WRh3 in #221 was studied in PBEsol+DMFT, where its Sommerfeld parameter γ equals 8.236 mJ/(mol K²).
Within PBEsol+DMFT, Ti3IrCo2 in #164 is found to have a Sommerfeld parameter γ of 39.108 mJ/(mol K²).
TaMoNiAl9 in #146 (P = 20 GPa) was studied in PBEsol+DMFT, where its Sommerfeld parameter γ equals 15.29 mJ/(mol K²).
Rh3Co7 in #38 was studied in PBEsol+DMFT, where its Sommerfeld parameter γ equals 124.9 mJ/(mol K²).
Within PBEsol+DMFT, Co3Pt4Ni in #139 is found to have a Sommerfeld parameter γ of 170.16 mJ/(mol K²).
ZrFe4Si2 in #136 was studied in PBEsol+DMFT, where its Sommerfeld parameter γ equals 37.058 mJ/(mol K²).
Within PBEsol+DMFT, HfRhGe in #62 is found to have a Sommerfeld parameter γ of 5.124 mJ/(mol K²).
Within PBEsol+DMFT, FeIr2Al3 in P4/mmm is found to have a Sommerfeld parameter γ of 7.200 mJ/(mol K²).
Within PBEsol+DMFT, V4B2SnGe in P-6m2 is found to have a Sommerfeld parameter γ of 16.792 mJ/(mol K²).
ZrTaNi4Te6 in #6 was studied in PBEsol+DMFT, where its Sommerfeld parameter γ equals 33.11 mJ/(mol K²).
Sc4ZrFe5 in #123 (P = 4 GPa) was studied in PBEsol+DMFT, where its Sommerfeld parameter γ equals 84.24 mJ/(mol K²).
Within PBEsol+DMFT, W2Ti2S7Se in #156 (-1.5% biaxial strain parallel to (0001)) is found to have a Sommerfeld parameter γ of 4.70 mJ/(mol K²).
Within PBEsol+DMFT, RuPdGa2 in #65 is found to have a Sommerfeld parameter γ of 2.340 mJ/(mol K²).
Within PBEsol+DMFT, ordered Zr0.5Ti0.5O in #150 is found to have a Sommerfeld parameter γ of 0.412 mJ/(mol K²).
Within PBEsol+DMFT, CoAlGe in #129 (-1% biaxial strain parallel to (110)) is found to have a Sommerfeld parameter γ of 5.415 mJ/(mol K²).
V6N in #162 (cell parameters taken from Mn6N) was studied in PBEsol+DMFT, where its Sommerfeld parameter γ equals 27.013 mJ/(mol K²).
Within PBEsol+DMFT, ordered Co2Ge0.5Si0.5 in #123 (cell parameters taken from Pt4GeSi) is found to have a Sommerfeld parameter γ of 36.42 mJ/(mol K²).
Within PBEsol+DMFT, CaHfTiPt2 in #119 is found to have a Sommerfeld parameter γ of 6.945 mJ/(mol K²).
ScZr2NbC4 in #74 was studied in PBEsol+DMFT, where its Sommerfeld parameter γ equals 3.056 mJ/(mol K²).
a (001)-oriented Ti5Co6Cu surface in #71 (d_slab = 12.1 Å) was studied in PBEsol+DMFT, where its Sommerfeld parameter γ equals 40.68 mJ/(mol K²).
Within PBEsol+DMFT, Ca2IrNi3P4 in P-4m2 (at 8 GPa) is found to have a Sommerfeld parameter γ of 14.44 mJ/(mol K²).
Within PBEsol+DMFT, Nb2Mn2Ru2AlGa in #115 is found to have a Sommerfeld parameter γ of 47.640 mJ/(mol K²).
Within PBEsol+DMFT, PdPt2Ni5 in #65 is found to have a Sommerfeld parameter γ of 80.00 mJ/(mol K²).
Co2AuCu2In in #156 was studied in PBEsol+DMFT, where its Sommerfeld parameter γ equals 49.992 mJ/(mol K²).